DFT results

With r2SCAN+rVV10, we obtain for CeHBr [R-3m] a Drude plasma energy ħΩ_p of 0.51 eV, a v$_F$,rms of 0.97 ×10⁵ m/s, a λ × ρ$_0$ of 294 ×10⁻¹⁶ Ω m², a min. plasma freq. of 0.06 eV, a Drude plasma energy (maximum over directions) of 0.62 eV and a product of resistivity and electron mean free path along the most favourable axis of 200 ×10⁻¹⁶ Ω m². Calculations on BaRh$_3$Si$_2$ [Imma] with r²SCAN yield a Ba 5d PDOS at E$_F$ (states/eV/Ba atom) of 0.15, a Rh 4d PDOS at E$_F$ (states/eV/Rh atom) of 0.34 and a Si 3p PDOS at E$_F$ (states/eV/Si atom) of 0.28. With HSE, we obtain for Ni$_2$AuGa [Fm-3m] a theoretical electronic band gap of 0.00 eV. Calculations on Sr$_2$GeS$_4$ [Ama2] with r2SCAN+rVV10 yield an average Bader charge of Sr of 1.56 e, an average Bader charge of Ge of 1.41 e and an average Bader charge of S of -1.13 e. With r²SCAN, we obtain for La8CuAl2 [C2/m] a La 5d PDOS at E$_F$ (states/eV/La atom) of 0.83, a La 4f PDOS at E$_F$ (states/eV/La atom) of 0.10, a Cu 3d PDOS at E$_F$ (states/eV/Cu atom) of 0.094 and an Al 3p PDOS at E$_F$ (states/eV/Al atom) of 0.25. With HSE, we obtain for Pt2InSb [P-6m2] a theoretical electronic band gap of 0.00 eV. With r2SCAN+rVV10, we obtain for the (100) surface plane of CaSn$_4$Te$_5$ [P4/mmm] a γ$_{surf}$ of 0.37 J/m². With r²SCAN, we obtain for stillwellite-type barium borophosphate (at T = 600 K) a lattice thermal conductivity of 1.6 W/m·K, an isotopically pure lattice thermal conductivity of 1.7 W/m·K, a lattice thermal conductivity of a polycrystal with 100 nm grains of 1.5 W/m·K, a thermal diffusivity due to phonons of 0.60 mm²/s, a volumetric heat capacity at constant volume of 2.72 MJ/(m³ K) and a heat-capacity-weighted anharmonic linewidth (% of frequency) of 5.4. With r2SCAN+U, we obtain for Mg$_2$Ti$_4$O$_9$ [P-3c1] a pressure coefficient of the band gap dE_g/dP of 5.2 meV/GPa, a theoretical band gap volume deformation potential of -1.00 eV, a theoretical volume deformation potential of the minimum direct band gap of -0.40 eV, a logarithmic volume derivative of the magnetic moment of 0.23 and a bulk modulus (K) of 193 GPa. With r²SCAN, we obtain for Co$_3$Zn$_2$Ga$_2$ [R-3m] a DOS at the Fermi level of 0.55 per eV per atom. With HSE, we obtain for As$_4$SiS$_8$ [F-43m] (under 0.5 GPa) a theoretical electronic band gap of 1.60 eV. Calculations on AuBi3O6 [P2/m] with GGA-PBEsol yield a θ$_D$ from the mean sound velocity of 228.8 K. Calculations on VW$_2$Mo$_2$ [R-3m] with r²SCAN yield an average Bader charge of V of 0.85 e, an average Bader charge of W of -0.32 e and an average Bader charge of Mo of -0.11 e. Calculations on TaNbMo4 [Cmmm] with r²SCAN (remark: metallic, and in good metals electrons carry most of the heat) yield an electronic thermal conductivity from the Wiedemann–Franz law at room temperature of 170 W/m·K, a Pugh's ductility index (B/G) of 2.25, a longitudinal sound velocity of 5.94 km s⁻¹, a sound velocity v$_T$ (shear mode) of 3.14 km s⁻¹, an average elastic wave velocity v$_m$ of 3.51 km s⁻¹, a Θ$_D$ of 412 K and a κ$_{min}$ of 1.1 W/m·K. Calculations on Ag$_5$F$_2$ [C2/m] with r²SCAN yield an E$_f$ of -0.68 eV atom⁻¹. Calculations on GaAl$_2$P$_2$As [I-4m2] with GGA-PBEsol yield a v$_t$ (polycrystal) of 3.648 km s⁻¹ and a θ$_D$ from the mean sound velocity of 436.8 K. Calculations on Ca2ZrSiO6 [P4/mmm] (1 + 1 superlattice) with HSE (remark: doubtful) yield an electron effective mass m* of 0.50 m_0. Calculations on Mg$_2$Ag$_6$Ga [P4$_2$/mnm] with r²SCAN yield an average Bader charge of Mg of 1.58 e, an average Bader charge of Ag of -0.53 e and an average Bader charge of Ga of 0.02 e. Calculations on MgCu$_5$ [Cmmm] with r²SCAN yield an average volume per atom of 12.4 A^3/atom. With r2SCAN+rVV10, we obtain for the Nb$_5$Si$_3$ (100) (I4/mcm)/MgS (100) (Fm-3m) interface (remark: this method failed a lab check: work of separation) a work per unit area to separate the interface into two free surfaces of 1.41 J/m². Calculations on BaAg$_2$SiSe$_2$S$_2$ [C2] with r2SCAN+rVV10 yield an electron effective mass m* of 0.22 m_0. Calculations on Cs2Zr(BO3)2 [R-3m] with r2SCAN+rVV10 yield a shear elastic modulus of 38.1 GPa, a Young modulus of 94.2 GPa, a Poisson ratio of 0.24, a ρ of 4.67 g/cm³, a bulk modulus (K) of 37.5 GPa and a universal elastic anisotropy (A$_U$) of 4.2. Calculations on LaRhPdAl$_2$ [P4/nmm] with r²SCAN yield an imaginary part of the interband dielectric function at 3 eV of 11 and an imaginary part of the interband dielectric function at 5 eV of 6.0. With r²SCAN, we obtain for ThHf4N6 [Cmcm] a shear elastic modulus of 131 GPa and a Young modulus of 333 GPa. Calculations on NiZr$_4$(PO$_4$)$_6$ [Pc] with r2SCAN+U yield an average Bader charge of Ni of 1.39 e, an average Bader charge of Zr of 2.82 e, an average Bader charge of P of 3.91 e and an average Bader charge of O of -1.51 e. With r²SCAN, we obtain for ZrCr2 [Cmcm] an E$_f$ of 0.13 eV atom⁻¹. With r²SCAN, we obtain for Zr$_8$Sn [I4/mmm] a Drude plasma energy ħΩ_p of 3.04 eV, a v$_F$,rms of 2.88 ×10⁵ m/s, a λ × ρ$_0$ of 16.8 ×10⁻¹⁶ Ω m², a min. plasma freq. of 2.88 eV, a Drude plasma energy (maximum over directions) of 3.11 eV and a product of resistivity and electron mean free path along the most favourable axis of 16.4 ×10⁻¹⁶ Ω m². Calculations on BaNiC$_2$ [Amm2] (at T = 300 K) with r²SCAN yield a cubic anharmonic force as a percentage of the harmonic force at classical thermal displacements of 18, a percentage share of four-phonon interactions in the scattering of heat-conducting phonons of 6 and a percent of lattice heat conduction due to interband phonon tunneling of 0.00. With r²SCAN, we obtain for MgNb4O8 [F-43m] a theoretical smallest valence-to-conduction band separation at the same k-point of 0.51 eV. With r2SCAN+rVV10, we obtain for Sb (0001) on a HfO$_2$ (−111) (baddeleyite type) substrate (remark: this method failed a lab check: a work of adhesion's change between two substrates) a reversible work per unit area to separate the interface into two free surfaces of 0.440 J/m², a work of adhesion (lesser of the work of separation and twice the metal surface energy) of 0.438 J/m² and a wetting angle of 62.8 deg. Calculations on SrSiO3 [P-1] with r²SCAN (remark: without LO-TO splitting) yield a highest Γ-point phonon frequency of 1036 cm-1. With r²SCAN, we obtain for TiV$_4$W$_2$ [P1] a DOS at the Fermi level of 1.04 per eV per atom.